| formula | space group | theory | result |
|---|---|---|---|
| AgBaP | P6_3/mmc | SevenNet-l3i5 (machine-learned potential) | unit-cell volume (Z = 2) 160.9 Å³ |
| RuTaSb | F-43m | DFT (LDA) | unit-cell volume (Z = 4) 224.8 Å³; volume per atom 18.73 Å³ |